Calculated properties

According to BEEF-vdW, cubic CaLiLuIn (space group F-43m) has a volume of the unit cell of 426.4 Å³, a number of atoms in the cell of 16 and a volume per atom of 26.65 Å³.
At the MACE-MPA-0 (machine-learned potential) level, monoclinic LiTlZnSe2 (space group C2/m) shows a unit cell volume (20 atoms) of 505.6 Å³.
According to PBEsol, tetragonal Zn3Y2Mn (space group P4/mmm) has a unit cell volume (Z = 1) of 112.7 Å³.
According to PBEsol, CdSnBr6 (space group R-3) has a cell volume V (hexagonal axes) of 696.8 Å³ and a number of formula units Z of 3.
According to r2SCAN, triclinic Cu5MoO4 (space group P-1) has a volume of the conventional unit cell (80 atoms) of 921.6 Å³.
According to r²SCAN+U, orthorhombic Y2VO5 (space group P2_12_12_1) has a conventional cell volume (Z = 4) of 407.7 Å³.
According to rev-vdW-DF2, trigonal ZrNb2MoS8 (space group P3m1) has a volume of the unit cell of 236.0 Å³ and a number of formula units Z of 1.
At the r²SCAN+D4 level, hexagonal AlTe2 (space group P6_3mc) shows a cell volume (Z = 2) of 173.1 Å³.
At the r2SCAN level, rhombohedral B7AsP6 (space group R3) shows a volume of the conventional unit cell (hexagonal axes, Z = 3) of 501.5 Å³.
At the r2SCAN level, tetragonal LiMg3Zr4N8 (space group P-4m2) shows a volume of the conventional unit cell (16 atoms) of 182.9 Å³.
At the r2SCAN level, tetragonal In5As3Sb2 (space group I-4m2) shows a unit cell volume of 622.2 Å³ and a number of atoms in the cell of 20.
According to HISS, monoclinic KLiCu2Se2 (space group C2/m) has a unit cell volume of 239.8 Å³ and a number of formula units Z of 2.
At the r²SCAN+rVV10 level, orthorhombic MgSi2Se5 (space group Pmma) shows a volume of the conventional unit cell of 398.1 Å³ and a number of formula units Z of 2.
According to BEEF-vdW, tetragonal La2ZnO4 (space group I4/mmm) has a unit-cell volume (14 atoms) of 211.7 Å³.
According to r2SCAN, tetragonal Ta4RhSn (space group I422) has a cell volume V (Z = 2) of 218.2 Å³.
According to PBEsol, rhombohedral GaIn4As3Sb2 (space group R3m) has a cell volume (hexagonal axes) of 886.1 Å³ and a number of formula units Z of 3.
At the PBEsol level, monoclinic In4Ga2P3As3 (space group Cm) shows a unit cell volume (24 atoms) of 598.1 Å³ and a volume per atom of 24.92 Å³.
At the r2SCAN level, monoclinic mercury tungstate (space group C2/c) shows a volume of the conventional unit cell (Z = 4) of 328.3 Å³.
At the LDA level, W2SeTe3 (space group Pm) shows a unit cell volume of 281.2 Å³ and a number of formula units Z of 2.
At the PBEsol level, rhombohedral strontium subnitride (space group R-3m) shows a volume of the unit cell (hexagonal axes) of 258.2 Å³ and a number of formula units Z of 3.
At the r2SCAN level, monoclinic SrAg6O8 (space group C2/m) shows a unit cell volume of 449.4 Å³ and a number of atoms in the cell of 30.
At the PBEsol level, triclinic CsTiSeS2 (space group P-1) shows a unit cell volume of 302.7 Å³, a number of atoms in the cell of 10 and a volume per atom of 30.27 Å³.
At the HSE06 level, orthorhombic RbLiO (space group Pnma) shows a unit cell volume of 204.6 Å³ and a number of formula units Z of 4.
At the r2SCAN level, orthorhombic KCoO2 (space group Pna2_1) shows a cell volume V (Z = 4) of 241.8 Å³.